Computed values

## LuCl$_{3}$ [Pmmn]
HSE06+D3 results
calculated smallest direct gap: 5.348 eV
median energy of the optical transitions: 10.66 eV

## MgH2P2O7 [C2/c]
r2SCAN meta-GGA results
electron density of states mass: 0.50 m_e
effective density of conduction states at 300 K: 8.7e+18 per cm³
distance to the next conduction band: 1.78 eV
hole mass: 6.2 m_e
hole density of states mass: 16 m_e
effective density of valence states at 300 K: 1.6e+21 per cm³

## ordered Hf$_{2}$In$_{2.5}$Al$_{0.5}$ [P4/m]
r2SCAN meta-GGA results
nearest neighbours (Hf–Al): 2.88 Å
nearest neighbours (In–In): 2.97 Å

## SrZn$_{3}$Al [I4mm]
r2SCAN meta-GGA results
permittivity at 633 nm (ε1): -6.6
permittivity at 633 nm (ε2): 20

## NiVSbO$_{6}$ [P$\bar{3}$1c]
r2SCAN+U results
field gradient Vzz (Ni): -0.26 ×10²¹ V/m²
field gradient's asymmetry (Ni): 0.04
quadrupole coupling size (Ni): 1.02 MHz
highest NQR line (Ni): 0.509 MHz
field gradient Vzz (V): 1.79 ×10²¹ V/m²
field gradient's asymmetry (V): 0.00

## Ba3Mg2 [P-3m1]
r2SCAN meta-GGA results
interband ε2 (0.5 eV): 38
interband ε2 (0.75 eV): 28
interband ε2 (1 eV): 19
interband ε2 (1.25 eV): 15
interband ε2 (1.5 eV): 13
interband ε2 (2 eV): 9.1

## V$_{2}$AlC [P6$_{3}$/mmc], in the Ta$_{2}$AlC lattice
GGA-PBEsol results
mean distance to the nearest neighbour: 2.298 Å
mean distance from the V site to its 3 nearest neighbours: 2.072 Å

## Ba$_{3}$Mg$_{2}$Ag$_{4}$ [C2/m]
r2SCAN meta-GGA results
field gradient Vzz (Mg): 0.29 ×10²¹ V/m²
field gradient's asymmetry (Mg): 0.87
quadrupole coupling size (Mg): 1.38 MHz
highest NQR line (Mg): 0.374 MHz

## ordered Hf$_{0.75}$Zr$_{0.25}$C [Pm$\bar{3}$m]
r2SCAN meta-GGA results
net moment: 0.00 μB/atom

## Ca$_{2}$MnPd$_{7}$P$_{3}$ [I$\bar{4}$m2]
r2SCAN meta-GGA results
largest spin moment within a sphere: 4.33 μB

## Na$_{3}$PaNp$_{3}$S$_{8}$ [R$\bar{3}$m]
r2SCAN meta-GGA results
effective density of valence states at 300 K: 5.1e+20 per cm³
distance to the next valence band of its spin: 0.55 eV
distance to the valence top of the other spin: 2.51 eV

## La$_{2}$MnPt$_{3}$Ge$_{4}$ [P$\bar{4}$m2]
r2SCAN meta-GGA results
shear modulus: 45.5 GPa
Young's modulus: 121 GPa
Poisson ratio: 0.33
density: 10.3 g/cm³
hydrostatic bulk modulus: 122 GPa
universal anisotropy index: 0.32

## NaAlO2 [P41212], at 300 K
r2SCAN meta-GGA results
frequency below which heat is carried in 100 nm grains (50%): 90 cm-1
frequency below which heat is carried in 100 nm grains (90%): 405 cm-1

## Cs2NdScS4 [P2/c, #13], (10-1) slab
r2SCAN+rVV10 results
surface energy: 0.43 J/m2

## Ag$_{2}$In$_{2}$Se$_{3}$S [C2], hydrogen interstitial
HSE06 hybrid DFT results
transition level above valence band (+1/0): 1.15 eV
transition level below conduction band (+1/0): 0.01 eV

## amorphous Si71P29 oxide
r2SCAN+rVV10 results
remark: a learned potential made the glass
density: 2.339 g/cm³
Young's modulus: 63.827 GPa
mean coordination of the cations: 4.042
mean bond length: 1.601 Å
formation energy: -2.726 eV/atom

## Sr$_{2}$Ag$_{3}$GaAl$_{4}$ [P$\bar{4}$m2]
r2SCAN meta-GGA results
interband ε2 (0.5 eV): 99
interband ε2 (0.75 eV): 43
interband ε2 (1 eV): 22
interband ε2 (1.25 eV): 17
interband ε2 (1.5 eV): 17
interband ε2 (2 eV): 20

## Sr$_{5}$Zn$_{4}$ [C2/m]
r2SCAN meta-GGA results
electrons per atom (filled shells, Zn 3d): 10
band centre from the Fermi level (filled shells, Zn 3d): -7.33 eV

## CdP$_{2}$ [Pna2$_{1}$]
r2SCAN meta-GGA results
shear modulus (Hill average): 30.44 GPa
Young's modulus (Hill average): 78.63 GPa
Poisson's ratio (Hill average): 0.291
longitudinal speed of sound in a polycrystal: 5.002 km/s
transverse speed of sound in a polycrystal: 2.714 km/s

## NiCuAl [Cmcm]
r2SCAN meta-GGA results
electrons per atom (filled shells, Ni 3d): 9.0
band centre from the Fermi level (filled shells, Ni 3d): -2.14 eV
electrons per atom (filled shells, Cu 3d): 9.7
band centre from the Fermi level (filled shells, Cu 3d): -3.37 eV
electrons per atom (filled shells, Al 3p): 2.5
band centre from the Fermi level (filled shells, Al 3p): -4.35 eV

## EuCuAs [P63/mmc], (0001) surface, ending in half a plane of Eu over CuAs
r2SCAN meta-GGA results
moment within spheres of topmost atoms (Eu): 6.90 μB

## Mo2CrAl3Ge3 [Fdd2]
r2SCAN meta-GGA results
net moment: 0.33 μB/atom

## Ta$_{3}$V [Cmcm]
r2SCAN meta-GGA results
field gradient Vzz (V): 0.25 ×10²¹ V/m²
field gradient's asymmetry (V): 0.84
quadrupole coupling size (V): 0.316 MHz
highest NQR line (V): 0.063 MHz

## beta-Li3PO4 [Pmn21], Zn on Li's site, site 4b at 0.25 0.33 0.5, in the growth that favours it most
r2SCAN with HSE06 band edges results
remark: further charges may be stable
formation energy with Fermi level at valence band top (charge +1): -3.44 eV
formation energy with Fermi level at valence band top (charge 0): 2.75 eV
formation energy with Fermi level at valence band top (charge -1): 8.80 eV

## Ba2InGeTe5 [Cmc21]
r2SCAN+rVV10 results
states at Fermi level with spin-orbit coupling: 0.35 per eV per atom

## CuSn$_{2}$Sb$_{3}$(0001) surface [P3m1]
r2SCAN+rVV10 results
remark: perhaps lowered by a distortion
surface energy: 0.41 J/m2

## TaMoO$_{4}$ [Cmmm]
GGA-PBEsol results
energy of formation: -2.28 eV/atom

## Ar(100) (Fm$\bar{3}$m) on B$_{6}$O(10$\bar{1}$1) (R$\bar{3}$m), coincidence cell 3
r2SCAN+rVV10 results
work of separation: 0.150 J/m²
shortest distance across: 3.12 Å
interface dipole: -0.336 eV

## BaGaBi$_{2}$ [I4/mmm]
r2SCAN meta-GGA results
calculated band gap: 0.00 eV

## HfTe [P-6m2], at 8 GPa
r2SCAN meta-GGA results
volume: 21.9 Å³/atom

## SrCu$_{2}$BSe$_{4}$ [I$\bar{4}$2m]
r2SCAN meta-GGA results
interband ε2 (0.5 eV): 24
interband ε2 (0.75 eV): 12
interband ε2 (1 eV): 3.7
interband ε2 (1.25 eV): 3.1
interband ε2 (1.5 eV): 2.3
interband ε2 (2 eV): 1.6

## Sn$_{2}$MoO$_{6}$ [P4$_{2}$/mnm]
r2SCAN+U results
nearest neighbours (Mo–O): 2.01 Å
nearest neighbours (Sn–O): 2.05 Å